[r2SCAN+U] CuWO4 (P-1) (remark: the magnetic order is undecided): net magnetic moment per formula unit = 0.33 μB
[r²SCAN] Ti4VC5 (I4/m): net magnetic moment per formula unit = 0.00 μB
[r²SCAN] TiFe3Al2 (P4/mmm) (remark: another spin order may be lower): net magnetic moment per formula unit = 1.93 μB
[optB86b-vdW] TiB (Pnma): net magnetic moment per formula unit = 0.00 μB
[r²SCAN] IrPtB (Fddd): net magnetic moment per formula unit = 0.00 μB
[r2SCAN+SOC] Ni5Au (P4/mmm) (remark: another spin order may be lower): net magnetic moment per formula unit = 3.50 μB
[DFT-LDA] LiV4NS4 (R-3m): net magnetic moment per formula unit = 0.00 μB
[r2SCAN+rVV10] HgHf2GeTe2 (P63/mmc): net magnetic moment per formula unit = 0.00 μB
[PBE+U] RbAg7Co2O6 (C2/m): net magnetic moment per formula unit = 0.00 μB
[r2SCAN+rVV10] Ga3AlSe6 (P2/m): net magnetic moment per formula unit = 0.00 μB
[r²SCAN] BaBi4Ti4O15 (Cc): net magnetic moment per formula unit = 0.00 μB
[SCAN+rVV10] MnSeTe (P3m1): net magnetic moment per formula unit = 3.05 μB
[r2SCAN+rVV10] LiBi2O3(IO3) (R3): net magnetic moment per formula unit = 0.00 μB
[GGA-PBEsol] HfMnRuRh (F-43m) (remark: other calculations of this phase find no net moment): net magnetic moment per formula unit = 4.18 μB
[r2SCAN+rVV10] Bi2WO7 (Cm): net magnetic moment per formula unit = 0.00 μB
[r2SCAN+rVV10] Fe2Ga2Te5 (P-1): net magnetic moment per formula unit = 0.00 μB
[r²SCAN] K2InCr2HfSe8 (C2/m): net magnetic moment per formula unit = 0.00 μB
[GGA-PBE] RuIr2Zn (P-6m2): net magnetic moment per formula unit = 0.00 μB
[r2SCAN+U] MnGaAlO4 (Cmcm): net magnetic moment per formula unit = 0.00 μB
[DFT-LDA] TiPd3 (P63/mmc): net magnetic moment per formula unit = 0.00 μB
[mTASK] KIrF6 (R-3m) (remark: another spin order may be lower): net magnetic moment per formula unit = 2.0 μB
[r2SCAN+D3(BJ)] Ti3Pd2Zn (P4mm): net magnetic moment per formula unit = 0.90 μB
[r²SCAN] Co2MoAl (Fm-3m): net magnetic moment per formula unit = 2.98 μB
[r2SCAN+rVV10] MnRh3Sb4 (P2/m): net magnetic moment per formula unit = 0.00 μB